Simulation summary

In2SbGaAlAs5 in Cm by AM05 → conventional cell volume 532.5 Å³, number of atoms in the cell 20
cubic CErRh3 in Pm-3m, No. 221 by SevenNet-l3i5 (machine-learned potential) → conventional cell volume 72.45 Å³, number of atoms in the cell 5
orthorhombic lanthanum tritelluride (LaTe3) in Cmcm, No. 63 by GGA-PBE → conventional cell volume 551.5 Å³, number of formula units Z 4
rhombohedral LuO6SbSr2 in R-3, No. 148 by HSE06 hybrid DFT → conventional cell volume (hexagonal axes) 412.5 Å³, number of formula units Z 3
orthorhombic copper germanium sulphide (Cu2GeS3) in Imm2, No. 44 by PET-OMAD-S (machine-learned potential) → conventional cell volume 215.1 Å³, number of atoms in the cell 12
tetragonal Ge2LaRh2 in I4/mmm, No. 139 by GGA-PBEsol → conventional cell volume 182.0 Å³, number of formula units Z 2, volume per atom 18.20 Å³
Cu4NiSi2S7 in C2 by GGA-PBE → conventional cell volume (28 atoms) 495.9 Å³
tetragonal Mg3Se4Zn in P4/mmm, No. 123 by AM05 → conventional cell volume 161.8 Å³, number of formula units Z 1
tetragonal PScSr in P4/nmm, No. 129 by PET-OMAD-S (machine-learned potential) → conventional cell volume 163.4 Å³, number of atoms in the cell 6, volume per atom 27.23 Å³
SrNiAuZn in R3m by OFR2 → conventional cell volume (hexagonal axes, 12 atoms) 251.9 Å³, volume per atom 21.00 Å³
rhombohedral Al3CuHf2 in R-3m, No. 166 by r2SCAN meta-GGA → conventional cell volume (hexagonal axes) 295.4 Å³, number of formula units Z 3
cubic AuLuSn in F-43m, No. 216 by DFT-LDA → conventional cell volume (12 atoms) 273.7 Å³